Calculated properties

We ran r2SCAN on cesium-I and found that its volume of the unit cell is 245.2 Å³, its number of atoms in the cell is 2 and its volume per atom is 122.6 Å³. We ran r2SCAN on HfZrNb2Ge [I4/mmm] and found that its unit cell volume is 382.6 Å³ and its number of formula units Z is 4. We ran PBEsol on monoclinic Mn2SeTe [Cm] and found that its unit cell volume is 203.5 Å³, its number of formula units Z is 2 and its volume per atom is 25.44 Å³. When La3CuGeSe7 [P63] is calculated with r2SCAN+rVV10, the unit cell volume (24 atoms) is 612.2 Å³. We ran r2SCAN+rVV10 on C6H8O6U [P-1] and found that its conventional cell volume (Z = 2) is 428.0 Å³. We ran BEEF-vdW on B1 chromium nitride and found that its conventional cell volume is 73.12 Å³, its number of formula units Z is 4 and its volume per atom is 9.140 Å³. When orthorhombic InNiLa2 [Cmcm] is calculated with r2SCAN, the volume of the unit cell (Z = 4) is 434.9 Å³. When rhombohedral HgPbSSe [R3m] is calculated with LDA, the volume of the unit cell (hexagonal axes, 12 atoms) is 368.1 Å³. When SnGeBi4Te8 [C2/m] is calculated with rVV10, the cell volume V is 972.7 Å³ and the number of formula units Z is 2. When bromoform (CHBr3) [P63] is calculated with LDA, the unit cell volume is 213.3 Å³ and the number of formula units Z is 2. We ran PBE on orthorhombic Mo3WN2 [Imm2] and found that its unit cell volume is 147.5 Å³ and its number of formula units Z is 2. When NbTe4 [P4/ncc] is calculated with r2SCAN+rVV10, the volume of the conventional unit cell (Z = 12) is 1780 Å³.